Calculated properties

Ca₃Sn₂O₇ (Cmc2₁); AMSET without the carriers' screening of phonons (r2SCAN's bands fitted to HSE06's, with spin-orbit coupling); AMSET hole drift mobility at T = 900 K: 0.0 cm2/V·s; peak thermoelectric power factor (PF) for holes calculated with AMSET at 900 K: 0.7 μW/(cm K²); Seebeck coefficient calculated with AMSET at 900 K and a hole concentration of 10¹⁹ cm⁻³: 689 uV/K; maximum p-type thermoelectric figure of merit at 900 K (assumed κ_L): 0.06; AMSET hole mobility along the second-best axis at 900 K: 0.0 cm2/V·s; hole POP scattering rate at 900 K (undoped crystal): 1218.3 per ps